Computed values

Crystal; Space group; Theory; Cv(50 K) [J/(mol K)]; Cv(100 K) [J/(mol K)]; Cv(200 K) [J/(mol K)]; Cv(298 K) [J/(mol K)]; Cv(600 K) [J/(mol K)]; Cv(1000 K) [J/(mol K)]
Ca6SnO8; Fm-3m, #225; r2SCAN; 28; 116; 249; 306; 356; 368
Rb2CuBr3; Pnma, #62; r2SCAN+rVV10; 91.2; 129.0; 144.0; 147.0; 148.8; 149.4
OsO3F2; P21/c; r2SCAN+rVV10; 25.2; 52.8; 90.0; 109.2; 134.4; 143.4
BaAlH5; Pna21; r2SCAN; 20.3; 35.7; 57.4; 79.1; 126.7; 152.6